First-principles data

formula & space group & theory & result \\
\hline
monoclinic Hf3ZrN4Se2 & Cm & r²SCAN & unit cell volume (20 atoms) 301.4 Å³; volume per atom 15.07 Å³ \\
cubic Fe2AlGe & Fm-3m & r²SCAN & unit cell volume (16 atoms) 187.4 Å³ \\
tetragonal AgCu2PO4 & P4/nmm & r²SCAN+rVV10 & unit cell volume (16 atoms) 181.8 Å³ \\
monoclinic Cs3Ga2(AsO4)3 & Cm & r²SCAN & unit cell volume (Z = 4) 1518 Å³ \\
trigonal CuNiSb2 & P-3m1 & vdW-DF3-opt2 & unit cell volume 73.38 Å³; number of atoms in the cell 4 \\
cubic Cs3Fe3(BO3)4 & P-43m & r²SCAN+U & unit cell volume (Z = 1) 445.3 Å³; volume per atom 20.24 Å³ \\
orthorhombic Sr23RhHf4O32 & Amm2 & r²SCAN & unit cell volume (120 atoms) 2059 Å³ \\
Zr2PtPd & Amm2 & HSE06 & unit cell volume 151.4 Å³; number of atoms in the cell 8 \\
tetragonal NH4CuCl3 & P-4m2 & r²SCAN & unit cell volume 112.7 Å³; number of atoms in the cell 9; volume per atom 12.52 Å³ \\
tetragonal YP2O6F & I-42d & r²SCAN & unit cell volume (Z = 4) 622.0 Å³ \\
monoclinic RbKLiAs & P21/m & HSE06 & unit cell volume 257.5 Å³; number of atoms in the cell 8 \\
orthorhombic AgGaSTe & I212121 & vdW-DF3-opt2 & unit cell volume (Z = 4) 410.9 Å³ \\
trigonal RuCo2Si6 & P-3m1 & PBEsol & unit cell volume 119.0 Å³; number of formula units Z 1 \\
tetragonal YLuSb & P4/nmm & PBEsol & unit cell volume (Z = 2) 157.6 Å³ \\
tetragonal Cu5WSi4 & P4/mmm & HSE06 & unit cell volume (Z = 1) 132.0 Å³ \\
orthorhombic TmPtGe2 & Immm & r²SCAN & unit cell volume 604.2 Å³; number of formula units Z 8 \\
orthorhombic Pt3Ag & Cmmm & PBE & unit cell volume 127.4 Å³; number of formula units Z 2 \\
zinc-blende ZnTe & - & Stillinger-Weber (force field) & unit cell volume (8 atoms) 227.1 Å³ \\
monoclinic InAlS3 & C2/m & PET-MAD-S 1.6+D3(BJ) (machine-learned potential) & unit cell volume (Z = 4) 460.9 Å³ \\
monoclinic U2AsP & C2/c & r²SCAN & unit cell volume 391.4 Å³; number of formula units Z 4 \\
thortveitite-type In2Ge2O7 & - & PBE & unit cell volume (22 atoms) 297.3 Å³; volume per atom 13.52 Å³ \\
tetragonal VIn7Ga8Sb16 & I-42m & r²SCAN+rVV10 & unit cell volume (Z = 2) 1993 Å³; volume per atom 31.14 Å³ \\
tetragonal YAlN2 & I41/amd & MACE-MPA-0+D3(BJ) (machine-learned potential) & unit cell volume (16 atoms) 188.0 Å³; volume per atom 11.75 Å³ \\
rhombohedral Be3ZnSeTe3 & R3m & TM & unit cell volume (hexagonal axes) 530.7 Å³; number of atoms in the cell 24 \\